First-principles data

- tetragonal HfTe4 in P4/mcc: r2SCAN, quasi-harmonic to first order, at constant pressure, with the electrons' part, if any r2SCAN-calculated heat capacity Cp at 300 K 123.5 J/(mol K)
- monoclinic B12CuLiSi2 in Pc: r2SCAN, quasi-harmonic to first order, at constant pressure, with the electrons' part, if any r2SCAN-calculated heat capacity Cp at 300 K 221 J/(mol K)
- LaPdP in P63/mmc: r2SCAN, quasi-harmonic to first order, at constant pressure, with the electrons' part, if any r2SCAN-calculated heat capacity Cp at 300 K 72.6 J/(mol K)
- orthorhombic AsPSnZn in I2_12_12_1: r2SCAN, quasi-harmonic to first order, at constant pressure, with the electrons' part, if any r2SCAN-calculated heat capacity Cp at 300 K 92.4 J/(mol K)
- hexagonal Cu3Ga in P6_3/mmc: r2SCAN, quasi-harmonic to first order, at constant pressure, with the electrons' part, if any r2SCAN-calculated heat capacity Cp at 300 K 99.2 J/(mol K)
- HfNb3O6 in R-3: r2SCAN, quasi-harmonic to first order, at constant pressure, with the electrons' part, if any r2SCAN-calculated heat capacity Cp at 300 K 193 J/(mol K)
- hexagonal CoZn3 in P6_3/mmc: r2SCAN, quasi-harmonic to first order, at constant pressure, with the electrons' part, if any r2SCAN-calculated heat capacity Cp at 300 K 99.2 J/(mol K)
- orthorhombic Na2PtS2 in Cmc2_1: r2SCAN+rVV10, quasi-harmonic to first order, at constant pressure, with the electrons' part, if any r2SCAN-calculated heat capacity Cp at 300 K 118.0 J/(mol K)
- monoclinic As6CrFe2 in P2/m: r2SCAN, quasi-harmonic to first order, at constant pressure, with the electrons' part, if any r2SCAN-calculated heat capacity Cp at 300 K 210.6 J/(mol K)
- tetragonal AlBe2Hf2Ir5 in P4/mbm: r2SCAN, quasi-harmonic to first order, at constant pressure, with the electrons' part, if any r2SCAN-calculated heat capacity Cp at 300 K 220 J/(mol K)
- tetragonal HfN4Zr4 in I4/m: r2SCAN, quasi-harmonic to first order, at constant pressure, with the electrons' part, if any r2SCAN-calculated heat capacity Cp at 300 K 187.2 J/(mol K)
- cubic Al4LaLu in F-43m: r2SCAN+rVV10, quasi-harmonic to first order, at constant pressure, with the electrons' part, if any r2SCAN-calculated heat capacity Cp at 300 K 142.8 J/(mol K)
- tetragonal NTiZr in I4_1md: r2SCAN, quasi-harmonic to first order, at constant pressure, with the electrons' part, if any r2SCAN-calculated heat capacity Cp at 300 K 62.4 J/(mol K)
- cubic Mg7O32PbSc16 in P-43m: r2SCAN, quasi-harmonic to first order, at constant pressure, with the electrons' part, if any r2SCAN-calculated heat capacity Cp at 300 K 1081 J/(mol K)
- ε1-Cu3Ge in Pmmn: r2SCAN, quasi-harmonic to first order, at constant pressure, with the electrons' part, if any r2SCAN-calculated heat capacity Cp at 300 K 100.4 J/(mol K)
- orthorhombic strontium hafnium oxide (SrHfO3) in Pnma: r2SCAN, quasi-harmonic to first order, at constant pressure, with the electrons' part, if any r2SCAN-calculated heat capacity Cp at 300 K 103.5 J/(mol K); vs experiment: heat capacity = 103.9 J/(mol K) (300 K)